First-principles data

3R-CuAlO2, ion: O, by: vacancy, directions: 1 by r2SCAN+U (on a learned potential's structures, which DFT didn't relax again where its forces were small, with any size correction from that potential's own relaxations) -> migration barrier for O by vacancies along the easiest path 1.22 eV
Tb3ONSe2 (C2/m, #12), point defect C_O by DFT-HSE06 (remark: further charges may be stable; 4f levels left out) -> transition level above valence band (+4/-1) 1.51 eV, transition level below conduction band (+4/-1) 1.43 eV, transition level above valence band (-1/-2) 2.31 eV, transition level below conduction band (-1/-2) 0.63 eV
ZnSe (R3m), at 300 K by DFT-r2SCAN -> frequency below which heat is carried in 100 nm grains (50%) 68 cm-1, frequency below which heat is carried in 100 nm grains (90%) 122 cm-1
gamma-brass Ag5Zn8 by DFT-r2SCAN -> colour CIELAB (L*) 88, colour CIELAB (a*) -1, colour CIELAB (b*) -1, colour CIELAB (C*) 2
CaZn2Sb2 (calcium zinc antimonide) (P-3m1, #164), point defect v_Sb, at the allowed chemical potentials that minimize its formation energy by r2SCAN+rVV10 with HSE06 band edges (remark: further charges may be stable) -> formation energy with Fermi level at valence band top (charge +1) 2.12 eV, formation energy with Fermi level at valence band top (charge -1) 2.22 eV, formation energy with Fermi level at valence band top (charge -2) 2.53 eV, formation energy with Fermi level at valence band top (charge -3) 2.99 eV
monoclinic Y2MoO6, point defect v_O^×, at (0.07, 0.24, 0.58), Wyckoff 8f, μ_O at the O-rich limit by DFT-r2SCAN -> unrelaxed formation energy 6.17 eV, change of net moment 2 μB
P4/nmm HfSiS(001)/I4/mmm Na3PaF8(001) interface by r2SCAN+rVV10 (remark: this method failed a lab check: work of separation) -> work of separation 0.23 J/m²
Nb3Mn3ZnSi2 (niobium manganese zinc silicide) (Pnma, #62), (1 1 0) facet by DFT-r2SCAN -> work function 3.98 eV
Si5O(PO4)6 (R-3, #148), valence-band holes by r2SCAN+SOC (remark: The holes are so heavy that they may hop rather than move in bands, which the calculation assumes) -> highest power factor over relaxation time (300 K) 8.3 ×10¹⁰ W/(m K² s), highest power factor over relaxation time (600 K) 8.9 ×10¹⁰ W/(m K² s), highest power factor over relaxation time (900 K) 8.7 ×10¹⁰ W/(m K² s)
SrC2O2N2 (R3c, #161) by DFT-HSE06 -> electronic permittivity 2.93, refractive index 1.71, birefringence 0.287, reflectance below the gap 0.069, electronic polarisability 8.00 Å³ per formula unit
Ba2LaGaS5 (barium lanthanum gallium sulfide) (Cmc21, #36) by r2SCAN+rVV10 -> band centre from the valence band top (filled shells, Ga 4s) -7.07 eV, electrons per atom (filled shells, Ga 4p) 1.7, electrons per atom (filled shells, S 3p) 5.0, band centre from the valence band top (filled shells, S 3p) -1.36 eV
YFeNi4 (Cmmm) by DFT-r2SCAN (remark: metallic, and in good metals electrons carry most of the heat) -> bulk over shear modulus 2.09, longitudinal sound speed 5.75 km/s, transverse sound speed 3.11 km/s, mean sound speed 3.47 km/s, Debye temperature 432 K, minimum lattice thermal conductivity 1.2 W/(m K)
CsBi2F7 (cesium bismuth fluoride) (Cmmm, #65) by DFT-PBEsol -> hole mass (harmonic mean over directions) 0.789 m_e, shear modulus (Hill average) 17.03 GPa, Young's modulus (Hill average) 45.86 GPa, Poisson's ratio (Hill average) 0.347, longitudinal speed of sound in a polycrystal 3.532 km/s
K3MgH5 (potassium magnesium hydride) (I4/mcm, #140) by DFT-r2SCAN -> mean Bader charge (K) 0.80 e, mean Bader charge (Mg) 1.60 e, mean Bader charge (H) -0.80 e
YPt4Zn2Al (R-3m) by DFT-r2SCAN -> field gradient Vzz (Al) -1.14 ×10²¹ V/m², field gradient's asymmetry (Al) 0.00, quadrupole coupling size (Al) 4.06 MHz, highest NQR line (Al) 1.22 MHz
α-Rb2Te (Pnma) by r2SCAN+rVV10 -> hole mass (along b) 3.3 m_e, hole mass (along a) 5.4 m_e, hole mass (along c) 7.3 m_e
Sr2YCu2MnO7 (Ima2) by r2SCAN+U -> mean Bader basin volume (Sr) 16.4 Å³, mean Bader basin volume (Y) 11.8 Å³, mean Bader basin volume (Cu) 9.5 Å³, mean Bader basin volume (Mn) 11.1 Å³, mean Bader basin volume (O) 13.5 Å³
VPtNi (P-6m2) by RPA@r2SCAN -> formation energy -0.36 eV/atom
Gd-Ni-Al compound Gd2Ni2Al (Immm, #71), Mössbauer signal from 155Gd nuclei by DFT-r2SCAN -> isomer shift against a source in SmPd3 (Gd) 0.13 mm/s, quadrupole coupling (Gd) 3.79 mm/s, field gradient Vzz (Gd) 8.62 ×10²¹ V/m², field gradient's asymmetry (Gd) 0.40
LaCrTiO6 (lanthanum chromium titanium oxide) (P-31c, #163) by r2SCAN+U -> mean Bader basin volume (La) 19.0 Å³, mean Bader basin volume (Cr) 6.2 Å³, mean Bader basin volume (Ti) 6.7 Å³, mean Bader basin volume (O) 13.6 Å³
HfFeGe (hafnium iron germanide) (I4/mmm, #139) by DFT-r2SCAN -> site moments (Hf) -0.05 μB, site moments (Fe) 2.77 μB
C6H12O4S (P21, #4) by r2SCAN+rVV10 -> hole mass (at 2° from a) 3.3 m_e, hole mass (along b) 4.5 m_e
P-3m1 Tm2O2S(0001) on P63/mmc WSe2(0001) by r2SCAN+rVV10 with HSE06 band edges (remark: 4f levels left out) -> valence offset (film less substrate) -0.594 eV, conduction offset (film less substrate) 2.12 eV
TlAgS2 (thallium silver sulfide) (I-42d, #122) by DFT-r2SCAN -> shear modulus 13 GPa, Young's modulus 36 GPa